[PBEsol] WV4 (space group P-1): volume of the unit cell = 67.41 Å³, number of atoms in the cell = 5, volume per atom = 13.48 Å³
[PBE+D3(BJ)] TaMoS2Se2 (space group P-6m2): unit cell volume = 115.4 Å³, number of atoms in the cell = 6, volume per atom = 19.24 Å³
[rev-vdW-DF2] GeCl2 (space group P41212): unit cell volume = 341.2 Å³, number of atoms in the cell = 12
[SevenNet-0 (machine-learned potential)] AgSbF6 (space group Fm-3m): unit cell volume = 667.5 Å³, number of formula units Z = 4
[HSE06] BiFeO3 (BFO) (space group Pcca): volume of the conventional unit cell (20 atoms) = 288.8 Å³, volume per atom = 14.44 Å³
[HISS] IrAlF6 (space group R-3): unit cell volume (hexagonal axes) = 282.8 Å³, number of atoms in the cell = 24, volume per atom = 11.78 Å³
[PBEsol] MnCoNi (space group P3m1): cell volume (3 atoms) = 30.59 Å³
[PBEsol] BaLaCa2Pt (space group P4/mmm): cell volume V = 186.6 Å³, number of atoms in the cell = 5
[PET-OMat-S (machine-learned potential)] Cd3Hg2Zn3S8 (space group P3m1): unit-cell volume = 384.9 Å³, number of formula units Z = 1
[HSE06] La4Zn4InSn3 (space group Pm): conventional cell volume = 309.0 Å³, number of formula units Z = 1
[r2SCAN] Cu2ZnAsS4 (space group I-42m): unit-cell volume (16 atoms) = 308.8 Å³
[r2SCAN] Tl4BS3Br (space group Cm): unit cell volume = 517.9 Å³, number of formula units Z = 2
[PET-MAD-S 1.6 (machine-learned potential)] Cs2PbF2Br4 (space group I4/mmm): cell volume (18 atoms) = 612.4 Å³, volume per atom = 34.02 Å³
[PBE+D3(BJ)] 3C-SiC (space group F-43m): cell volume V (Z = 4) = 81.96 Å³, volume per atom = 10.24 Å³
[r2SCAN] Ce(AsO4)Br (space group C2/m): volume of the unit cell = 473.8 Å³, number of formula units Z = 4
[PBE+U] AgMn2TlO4 (space group P63/mmc): unit-cell volume (16 atoms) = 225.4 Å³
[SevenNet-l3i5 (machine-learned potential)] Ir2ZnGa2 (space group I4/mmm): unit cell volume = 164.6 Å³, number of formula units Z = 2
[PET-OMAD-S (machine-learned potential)] Ga3BP2Sb2 (space group Cm): unit-cell volume = 341.9 Å³, number of atoms in the cell = 16
[r2SCAN] CrNiSb2 (space group P-3m1): volume of the unit cell (4 atoms) = 76.88 Å³, volume per atom = 19.22 Å³
[HSE06+D3(BJ)] α-Bi2SeO5 (space group Aem2): cell volume = 994.5 Å³, number of atoms in the cell = 64
[r2SCAN] Hf2NiSi2 (space group C2/m): unit cell volume (20 atoms) = 309.1 Å³, volume per atom = 15.46 Å³
[PBE] GaSb (gallium antimonide): cell volume (8 atoms) = 242.3 Å³
[PBE+U] GdRhGa (space group Pnma): volume of the conventional unit cell (12 atoms) = 235.8 Å³, volume per atom = 19.65 Å³
[PET-OMat-S (machine-learned potential)] Ti3NbRu (space group R3m): unit-cell volume (hexagonal axes, 15 atoms) = 244.3 Å³
[r2SCAN] SrScAgTe3 (space group P21/m): unit cell volume = 360.1 Å³, number of atoms in the cell = 12, volume per atom = 30.01 Å³
[PET-OMAD-S+D3(BJ) (machine-learned potential)] rhombohedral Bi2Se3 (space group R-3m): volume of the unit cell (hexagonal axes) = 398.5 Å³, number of atoms in the cell = 15
[r2SCAN] Zn35MoO36 (space group Cm): unit-cell volume = 1715 Å³, number of atoms in the cell = 144
[r2SCAN] HgIn2O4 (space group Fd-3m): cell volume = 805.4 Å³, number of formula units Z = 8
[r2SCAN+rVV10] LaIrI (space group P-3m1): volume of the conventional unit cell (Z = 2) = 190.6 Å³, volume per atom = 31.76 Å³
[HSE06] Rh3Cd2Sb (space group P-3m1): unit-cell volume = 97.43 Å³, number of atoms in the cell = 6
[LDA] CSe2 (space group P-3m1): unit cell volume (Z = 1) = 46.80 Å³, volume per atom = 15.60 Å³
[r2SCAN] FeB-type YbAg: cell volume (Z = 4) = 201.6 Å³, volume per atom = 25.20 Å³